According to r2SCAN+rVV10, HfSn$_2$OF$_6$ [P$\bar{1}$] has a cell volume of 334.0 Å³, a number of formula units Z of 2 and a volume per atom of 16.70 Å³. At the vdW-DF2 level, CsYSe2 [P-3m1] shows a cell volume V (Z = 1) of 140.3 Å³ and a volume per atom of 35.07 Å³. According to r2SCAN, Cr$_3$CoAs$_4$ [P2/m] has a cell volume (8 atoms) of 127.5 Å³. At the SevenNet-0 (machine-learned potential) level, TaTiCN [R3m] shows a conventional cell volume (hexagonal axes, 12 atoms) of 126.3 Å³. At the r2SCAN level, YbBr2 [Pnnm] shows a volume of the unit cell (Z = 2) of 189.5 Å³. According to r2SCAN, Ba4MgGe2N6 [Fddd] has a conventional cell volume of 1925 Å³ and a number of formula units Z of 8. At the PBEsol level, Fe2AlC [R-3m] shows a conventional cell volume (hexagonal axes, 12 atoms) of 123.4 Å³. According to PET-OMat-S (machine-learned potential), Sr2VTaO6 [P4/mmm] has a volume of the conventional unit cell (10 atoms) of 130.5 Å³. According to r2SCAN+rVV10, SnP$_2$S$_7$ [C2] has a volume of the unit cell of 526.8 Å³, a number of formula units Z of 2 and a volume per atom of 26.34 Å³. According to r2SCAN, Rb3Y6Ni4Bi5Se2 [R3m] has a cell volume (hexagonal axes, 60 atoms) of 1864 Å³. According to LDA, NaMgSb [P4/nmm] has a cell volume V of 155.0 Å³, a number of atoms in the cell of 6 and a volume per atom of 25.83 Å³. According to PET-MAD-S 1.6+D3(BJ) (machine-learned potential), YSc2Al2N5 [C2/m] has a unit cell volume (20 atoms) of 214.2 Å³ and a volume per atom of 10.71 Å³. According to LDA, Nb$_3$Se$_2$Te$_4$ [P3m1] has a conventional cell volume of 217.3 Å³, a number of formula units Z of 1 and a volume per atom of 24.14 Å³. At the MACE-MPA-0 (machine-learned potential) level, CeTeH [P6$_3$/mmc] shows a volume of the conventional unit cell of 127.6 Å³, a number of formula units Z of 2 and a volume per atom of 21.26 Å³. At the SevenNet-l3i5+D3(BJ) (machine-learned potential) level, 1T-tin(IV) selenide [P$\bar{3}$m1] shows a volume of the conventional unit cell (Z = 1) of 78.60 Å³. At the PET-OMat-S+D3(BJ) (machine-learned potential) level, magnesium tin nitride [P3m1] shows a conventional cell volume of 56.30 Å³, a number of atoms in the cell of 4 and a volume per atom of 14.08 Å³. At the r2SCANh level, Mg$_2$Ti$_3$O$_8$ [C2/m] shows a unit cell volume (Z = 2) of 283.7 Å³. At the PBEsol level, InAl$_5$P$_3$Bi$_3$ [P3m1] shows a cell volume (12 atoms) of 316.9 Å³. According to HSEsol, LiGaSnS4 [I-4] has a unit cell volume (14 atoms) of 318.2 Å³. According to BEEF-vdW, Li$_3$Cu$_2$ [Fmmm] has a volume of the unit cell of 301.0 Å³ and a number of atoms in the cell of 20. According to r2SCAN+D3(BJ), ZrP2O6F2 [P-3m1] has a unit cell volume (Z = 1) of 149.9 Å³. According to PET-OMAD-S (machine-learned potential), PbZnSSe [P2/m] has a volume of the unit cell (Z = 2) of 180.5 Å³ and a volume per atom of 22.56 Å³. According to r2SCAN, BaSrSc$_2$F$_{10}$ [C2] has a unit cell volume of 506.5 Å³ and a number of formula units Z of 2. According to SevenNet-0 (machine-learned potential), FeRu3Al12 [Amm2] has a volume of the conventional unit cell of 530.0 Å³ and a number of formula units Z of 2. At the LDA level, Be$_6$SeS$_5$ [P31m] shows a volume of the conventional unit cell (12 atoms) of 185.6 Å³. At the r2SCAN level, TaCu4Au5 [P4/mmm] shows a cell volume V of 150.8 Å³ and a number of formula units Z of 1. According to PET-OMat-S (machine-learned potential), LiCuHgI$_4$ [P222] has a cell volume V (7 atoms) of 254.5 Å³. At the r2SCAN level, MgZnGe [Pnma] shows a volume of the conventional unit cell (Z = 4) of 211.4 Å³. At the MACE-MPA-0 (machine-learned potential) level, YbNb$_2$O$_6$ [P4/mmm] shows a unit cell volume of 123.0 Å³ and a number of formula units Z of 1. According to SevenNet-0 (machine-learned potential), TlUF$_6$ [R$\bar{3}$] has a volume of the conventional unit cell (hexagonal axes, Z = 3) of 453.2 Å³. At the PET-OMat-S (machine-learned potential) level, YGe2 [I41/amd] shows a unit-cell volume (12 atoms) of 264.1 Å³. At the LDA level, zincblende boron monophosphide shows a volume of the unit cell (8 atoms) of 90.58 Å³.